| Formula | Space group | Theory | Result |
|---|---|---|---|
| hexagonal HfNi2Zn | P63/mmc | r²SCAN | volume of the unit cell (8 atoms) 112.2 Å³ |
| orthorhombic BaO7Te2 | Imma | GGA-PBE | volume of the unit cell (Z = 4) 607.6 Å³ |
| tetragonal NbSe5Ta | I4mm | GGA-PBEsol | volume of the unit cell (Z = 2) 544.0 Å³ |
| orthorhombic AsAu2PSr2 | Amm2 | GGA-PBEsol | volume of the unit cell 294.6 Å³; number of formula units Z 2 |